Computed values

ScPtSb(100) (F-43m)/silicon(100) (Fd-3m), fit 4 by r2SCAN+rVV10 with HSE06 band edges -> ΔE_v (film relative to the substrate) 0.707 eV, ΔE_c (film relative to the substrate) 0.368 eV
KSmS2(10-14) (R-3m)/LiRhO2(10-14) (R-3m) by r2SCAN+rVV10 with HSE06 band edges (remark: 4f levels left out) -> ΔE_v (film relative to the substrate) -0.17 eV, ΔE_c (film relative to the substrate) -0.46 eV